Simulation summary

| Crystal | Symmetry | Case | Theory | Result |
|---|---|---|---|---|
| La₂ZnO₄ | Pnma, no. 62 | n-type conduction | r2SCAN with spin–orbit coupling | Seebeck coefficient S at T = 300 K and doping concentration 1e+18 cm⁻³ -429 μV K⁻¹; Seebeck coefficient S at T = 300 K and doping concentration 1e+19 cm⁻³ -236 μV K⁻¹; Seebeck coefficient S at T = 300 K and doping concentration 1e+20 cm⁻³ -81 μV K⁻¹ |
| Ag₂SiO₃(010) (P2₁2₁2₁) deposited on BP(110) (F4̄3m) | - | - | r2SCAN+rVV10 with HSE06 band edges | valence band lineup (Ag₂SiO₃ measured from BP) -1.01 eV; conduction band lineup (Ag₂SiO₃ measured from BP) -0.94 eV |
| LaPtAu | Imm2, no. 44 | - | r2SCAN | unscreened Drude ħω_p 3.68 eV; lowest unscreened intraband plasma energy over electric-field directions 3.36 eV; lowest plasmon energy 11.77 eV; solar absorptance at zero transmittance 48 %; visible light transmittance of a 10 nm film 33 %; hyperbolic window width 0.00 eV |
| La₈RhGa₂ | C2/m, no. 12 | - | r2SCAN | intraband plasma frequency 2.18 eV; rms band velocity at the Fermi level 2.51 ×10⁵ m/s; ρ·λ 27.8 ×10⁻¹⁶ Ω m²; minimum plasma energy ħω_p 2.11 eV; largest intraband plasma frequency 2.30 eV; resistivity scaling figure of merit ρλ for the best axis 25.9 ×10⁻¹⁶ Ω m² |
| Cs₆AuH₅ | C2/m, no. 12 | - | r2SCAN with spin–orbit coupling | magnitude of the valence-band spin splitting 0.00 meV; spin-splitting parameter α of the valence band 0.00 eV Å; energy separation of the spin-split conduction bands 0.00 meV; linear spin-splitting coefficient of the conduction band 0.00 eV Å |
| ordered Cd₀.₈Zn₀.₂Te | R3m, no. 160 | nitrogen substituting for tellurium, site 3a at 0 0 0.95 | HSE06 | transition level ε(−1/0) measured from the VBM 0.06 eV; transition level ε(−1/0) measured down from the CBM 1.51 eV |
| YBi2InO6 | P21/c | - | r2SCAN | number of 5s electrons per indium atom in filled states 0.6; centre of gravity of the occupied In 5s states with respect to the top of the valence band -5.23 eV; number of 5p electrons per indium atom in filled states 0.7; centre of gravity of the occupied In 5p states with respect to the top of the valence band -3.63 eV; number of 2p electrons per oxygen atom in filled states 5.0; centre of gravity of the occupied O 2p states with respect to the top of the valence band -2.38 eV |
| CaCu₂Zn₂ | I4/mmm, no. 139 | - | PBEsol | ρλ figure of merit for c-axis transport 13.39 10⁻¹⁶ Ω m² |
| Sc₃TlO | Pm3̄m, no. 221 | - | PBEsol | Poisson's ratio (Voigt–Reuss–Hill average) 0.237; polycrystalline P-wave velocity 5.413 km/s; shear sound speed (polycrystalline) 3.177 km/s; ΘD (elastic) 407.5 K |
| Ta₂W | I4/mmm, no. 139 | - | r2SCAN | volume per atom 17.2 A^3/atom |
| La2Ag3Au4 | Fmmm | - | r2SCAN | PDOS(EF) of lanthanum 5d orbitals per eV per atom of La 1.08; PDOS(EF) of lanthanum 4f orbitals per eV per atom of La 0.11; PDOS(EF) of silver 4d orbitals per eV per atom of Ag 0.071; PDOS(EF) of gold 5d orbitals per eV per atom of Au 0.065 |
| RbKCoCl₄ | P2₁/m, no. 11 | - | r2SCAN+U+rVV10 | E above hull 4 meV per atom; mass density 2.70 g/cm3 |